r2SCAN gives Hf₂Co₃Si [P6₃/mmc] a Hf 5d PDOS at E_F (states/eV/Hf atom) of 0.51, a Co 3d PDOS at E_F (states/eV/Co atom) of 0.83 and a Si 3p PDOS at E_F (states/eV/Si atom) of 0.35.
a dielectric-dependent hybrid + SOC predicts that the β-AlGaO3/β-(Al0.25Ga0.75)2O3 interface, coherently strained to (2̄01)-oriented β-(Al0.25Ga0.75)2O3 (remark: this method failed a lab check: barrier for holes) has a VBO (β-AlGaO3 − β-(Al0.25Ga0.75)2O3) of -0.166 eV.